Simulation summary

[vdW-DF2] Ir2LaTa2 (I4/mmm, no. 139): unit-cell volume = 228.0 Å³, number of atoms in the cell = 10